Computed values

According to r²SCAN, Ga6AlN7 in I-4m2 has a unit cell volume (Z = 2) of 314.6 Å³.
At the r²SCAN level, hexagonal NbCd$_2$ in P6/mmm shows a unit cell volume of 58.40 Å³, a number of formula units Z of 1 and a volume per atom of 19.47 Å³.
According to MACE-MPA-0+D3(BJ) (machine-learned potential), trigonal Ca$_4$B$_2$O$_6$BrCl in P3m1 has a unit cell volume of 215.3 Å³ and a number of formula units Z of 1.
At the PW91 level, cubic Mg$_2$Bi in Fm-3m shows a unit cell volume (Z = 4) of 361.9 Å³.
At the r²SCAN level, monoclinic Sb$_2$STe$_2$ in P2$_1$/m shows a unit cell volume of 325.4 Å³ and a number of formula units Z of 2.
At the RPBE level, Ni2CuZn3 in P4/mmm shows a unit cell volume (Z = 1) of 76.75 Å³ and a volume per atom of 12.79 Å³.
At the MACE-MPA-0+D3(BJ) (machine-learned potential) level, In2SeS in P3m1 shows a unit cell volume of 229.4 Å³ and a number of formula units Z of 2.
According to HSEsol, Pd2Ga in Pnma has a unit cell volume of 170.3 Å³ and a number of formula units Z of 4.
According to GGA-PBEsol, rhombohedral Ba$_3$SeO$_6$ in R-3 has a unit cell volume (hexagonal axes, 30 atoms) of 465.9 Å³.
According to LAK, monoclinic GaTe in C2/m has a unit cell volume (Z = 12) of 805.2 Å³.
According to r²SCAN, monoclinic Y$_2$GeS$_5$ in P2$_1$/c has a unit cell volume (Z = 4) of 688.3 Å³ and a volume per atom of 21.51 Å³.
At the r²SCAN+rVV10 level, Cs2CeSc2S6 in C2/m shows a unit cell volume of 632.9 Å³, a number of atoms in the cell of 22 and a volume per atom of 28.77 Å³.